Calculated properties

ML ZrSe3/Pt (100) interface by r2SCAN+rVV10 (remark: the sheet didn't stay whole) → unrelaxed work of separation W_sep 2.09 J/m^2, sheet-to-surface distance 2.26 angstrom, contact work function 5.81 eV, change in E_vac after adding the 2D layer -0.902 eV
Zr6RhSn [Pm-3], neutral Rh vacancy, 32-atom cell by HISS → average DOS within approximately ±0.4 eV of the Fermi level 0.818 states/eV per atom
Ra2EuSbO6 [Fm-3m] by r²SCAN → E_hull 0.0 meV atom⁻¹, cohesive energy 5.15 eV/atom, crystal density 8.59 g cm⁻³
PdPt2As [Cmcm, orthorhombic] by r²SCAN → Pd 4d PDOS at EF (states/eV/Pd atom) 0.27, Pt 5d PDOS at EF (states/eV/Pt atom) 0.28, As 4s PDOS at EF (states/eV/As atom) 0.10, As 4p PDOS at EF (states/eV/As atom) 0.22